{"formula": "tetragonal Sr3Cu2O4F2", "sg": "I4/mmm, #139", "xc": "r2SCAN+U", "volume [Å³ per atom]": 13.8}
{"formula": "cubic YAg3Ni4O12", "sg": "Im-3, #204", "xc": "r2SCAN", "Curie temperature [K]": 440, "mean field temperature [K]": 653, "Curie Weiss temperature [K]": 653, "magnon bandwidth [meV]": 753}
{"formula": "orthorhombic BaTeS3", "sg": "Pnma, #62", "case": "fluorine replacing sulfur, 8d: 0.12, 0.51, 0.84", "xc": "r2SCAN+rVV10 with HSE06 band edges", "zero phonon line (hole capture at charge 0) [eV]": 1.41, "relaxation energy (hole capture at charge 0) [eV]": 1.33}
{"formula": "Ag8Zn4Ga", "sg": "C2/m", "xc": "r2SCAN", "electrons per atom (filled shells, Ag 4d)": 9.9, "band centre from the Fermi level (filled shells, Ag 4d) [eV]": -5.19, "electrons per atom (filled shells, Zn 3d)": 10, "band centre from the Fermi level (filled shells, Zn 3d) [eV]": -7.77, "electrons per atom (filled shells, Ga 4s)": 1.5, "band centre from the Fermi level (filled shells, Ga 4s) [eV]": -6.52}
{"formula": "rhombohedral CdBe4SSe4", "sg": "R3m, #160", "xc": "PET-OMat-S (machine-learned potential)", "shear modulus (Hill average) [GPa]": 37.98, "Young's modulus (Hill average) [GPa]": 95.42, "elastic constant C11 [GPa]": 114.2, "elastic constant C12 [GPa]": 34.14, "elastic constant C13 [GPa]": 34.79, "elastic constant C33 [GPa]": 157.2}
{"formula": "monoclinic BaB2S4", "sg": "Cc, #9", "xc": "r2SCAN", "electron mass (at 8° from a) [m_e]": 0.77, "electron mass (at 8° from the normal to the ab plane) [m_e]": 1.4, "electron mass (along b) [m_e]": 4.2}
{"formula": "monoclinic LaYRh2Ge4", "sg": "C2/m, #12", "case": "tin replacing germanium (site 2 of 3), 1-in-16 replacement", "xc": "PBEsol", "substitution energy [eV]": 0.47}
{"formula": "sinoite (Si2ON2)", "case": "carbon replacing nitrogen, in the growth environment that most promotes this defect", "xc": "r2SCAN with HSE06 band edges", "formation energy with Fermi level in mid gap [eV]": 1.38}
{"formula": "orthorhombic KCu2NbSe4", "sg": "Ama2, #40", "case": "selenium monovacancy, site multiplicity 4, Wyckoff letter b, coordinates 0.25, 0.29, 0.49", "xc": "r2SCAN+rVV10 with HSE06 band edges", "remark": "further charges may be stable", "transition level above valence band (+1/0) [eV]": 0.90, "transition level below conduction band (+1/0) [eV]": 1.31, "transition level above valence band (0/-1) [eV]": 2.06, "transition level below conduction band (0/-1) [eV]": 0.15}
{"formula": "orthorhombic ZnYGaSn", "sg": "Pmmm, #47", "xc": "MACE-MPA-0 (machine-learned potential)", "shear modulus (Hill average) [GPa]": 35.44, "Young's modulus (Hill average) [GPa]": 89.21, "Poisson's ratio (Hill average)": 0.259, "longitudinal speed of sound in a polycrystal [km/s]": 4.030, "transverse speed of sound in a polycrystal [km/s]": 2.300, "elastic Debye temperature [K]": 274.8}
{"formula": "cubic K6O(AsO4)Cl", "sg": "F-43m, #216", "xc": "r2SCAN", "electron density of states mass [m_e]": 0.49, "effective density of conduction states at 300 K [per cm³]": 8.7e+18, "distance to the next conduction band [eV]": 2.04, "distance to the next valence band [eV]": 0.00}
{"formula": "monoclinic SiAsH", "sg": "Pm, #6", "xc": "r2SCAN+rVV10", "electron mass (along b) [m_e]": 0.10, "electron mass (at 6° from the normal to the bc plane) [m_e]": 0.62, "electron mass (at 6° from c) [m_e]": 1.1}
{"formula": "P4_2/mnm GeO2 (100)/R-3m AgScO2 (01-12) stack", "xc": "r2SCAN+rVV10 with HSE06 band edges", "valence offset (film less substrate) [eV]": -1.55, "conduction offset (film less substrate) [eV]": -1.32}
{"formula": "orthorhombic SrCa2Ga4", "sg": "Immm, #71", "case": "biaxially strained by +3.6% in the (001) plane", "xc": "PBEsol", "remark": "doubtful: the k-mesh, or the interpolation on it, may be too coarse; without LO-TO splitting", "top optical phonon [cm⁻¹]": 205}
{"formula": "tetragonal Ta", "sg": "P4_2/mnm, #136", "xc": "r2SCAN", "energy of formation [eV per atom]": -0.01}
{"formula": "hexagonal Cu2GeSb", "sg": "P-6m2, #187", "xc": "r2SCAN", "shear modulus [GPa]": 29, "Young's modulus [GPa]": 80}
{"formula": "monoclinic ZnHgWO4", "sg": "Cc, #9", "xc": "PBEsol", "hole mass (harmonic mean over directions) [m_e]": 0.666, "shear modulus (Hill average) [GPa]": 31.16, "Young's modulus (Hill average) [GPa]": 80.62, "highest zone-centre vibration of the computed cell [cm⁻¹]": 899.3, "energy of mixing from Zn2WO4 and Hg2WO4 in the C2/c structure [meV/atom]": -95.31, "Poisson's ratio (Hill average)": 0.294}
{"formula": "Zr2AuCu", "sg": "Cmmm", "xc": "PBEsol", "remark": "without LO-TO splitting", "top optical phonon [cm⁻¹]": 227}
{"formula": "Ca3YZn4", "sg": "P4/mmm", "xc": "r2SCAN", "interband ε2 (0.5 eV)": 69, "interband ε2 (0.75 eV)": 36, "interband ε2 (1 eV)": 15, "interband ε2 (1.25 eV)": 11, "interband ε2 (1.5 eV)": 9.2, "interband ε2 (2 eV)": 8.9}
{"formula": "monoclinic BaYBSe4", "sg": "P2_1/m, #11", "xc": "r2SCAN+rVV10", "mean electron mass [electron masses]": 0.75}
{"formula": "2H-MoS2", "case": "carbon–selenium defect pair (C_S–Se_S)", "xc": "HSE06", "net spin moment (charge 0) [μB]": 0}
{"formula": "CoP3 skutterudite", "case": "phosphorus monovacancy, in the growth environment that most promotes this defect", "xc": "r2SCAN with HSE06 band edges", "remark": "further charges may be stable", "formation energy with Fermi level at valence band top (charge -2) [eV]": 2.75, "formation energy with Fermi level at valence band top (charge -3) [eV]": 3.35}
{"formula": "hexagonal VPO4", "sg": "P6_3mc, #186", "xc": "r2SCAN+U", "field gradient Vzz (V) [×10²¹ V/m²]": -0.025, "field gradient's asymmetry (V)": 0.84, "quadrupole coupling size (V) [MHz]": 0.031, "highest NQR line (V) [MHz]": 0.006, "field gradient Vzz (P) [×10²¹ V/m²]": 0.009, "field gradient's asymmetry (P)": 0.21}
{"formula": "orthorhombic LaCuNb2O7Cl", "sg": "Pbam, #55", "xc": "r2SCAN", "mean electron mass [electron masses]": 2.30}